First-principles data

Y3IrAg2 [Cmmm] by r2SCAN meta-GGA -> calculated electronic band gap 0.00 eV
OsCuNaO$_{5}$ [C2/c] by r2SCAN meta-GGA -> shortest Os–O bond length 1.83 Å, shortest Cu–O bond length 1.87 Å, shortest Na–O bond length 2.36 Å